First-principles data

1. platinum monoboride (PtB) (space group No. 164): DFT-PBEsol unit cell volume (Z = 2) 45.63 Å³
2. Rb2PdHg2Cl8 (space group C2/m): PET-MAD-S 1.6 (machine-learned potential) conventional cell volume 734.3 Å³, number of formula units Z 2, volume per atom 28.24 Å³
3. nickel sulphate (NiSO4) (space group No. 63): PET-OMATPES (a learned potential that was trained on r²SCAN), at its own relaxed structure and not DFT's unit-cell volume (Z = 4) 253.0 Å³
4. tantalum nitride (Ta3N4) (space group No. 139): DFT-r2SCAN volume of the unit cell (14 atoms) 156.1 Å³, volume per atom 11.15 Å³
5. cesium sodium telluride (Cs3NaTe) (space group No. 221): PET-MAD-S 1.6 (machine-learned potential) cell volume V (Z = 1) 421.3 Å³
6. potassium rubidium thorium selenide (K5Rb3Th2Se8) (space group No. 1): SevenNet-0 (machine-learned potential) cell volume V 701.6 Å³, number of atoms in the cell 18
7. α-quartz GeO2 (space group P3121): WC cell volume V (Z = 3) 119.9 Å³
8. Rb2Co3Ga13 intermetallic (space group No. 51): DFT-r2SCAN unit-cell volume (Z = 2) 678.6 Å³
9. niobium selenide (Nb5Se4) (space group No. 87): DFT-HSE06 cell volume (18 atoms) 334.4 Å³
10. Zn4S2SeTe (space group No. 1): Stillinger-Weber (force field) cell volume 183.0 Å³, number of formula units Z 1, volume per atom 22.88 Å³
11. cerium ytterbium nitride (CeYbN2) (space group No. 166): DFT-r2SCAN conventional cell volume (hexagonal axes, 12 atoms) 181.6 Å³
12. In4P3As (space group No. 38): DFT (LDA) cell volume V (16 atoms) 409.5 Å³
13. Ti2NbCN2 (space group P3m1): MS2 unit-cell volume (6 atoms) 60.48 Å³, volume per atom 10.08 Å³
14. FeCo3B2 (space group Fmm2): DFT-PBE cell volume 211.2 Å³, number of atoms in the cell 24, volume per atom 8.800 Å³
15. potassium hafnium sulfide (K2Hf2S5) (space group No. 12): r²SCAN+rVV10 unit-cell volume 448.4 Å³, number of formula units Z 2
16. YIrSn (space group Pnma): SevenNet-l3i5 (machine-learned potential) unit cell volume 259.4 Å³, number of atoms in the cell 12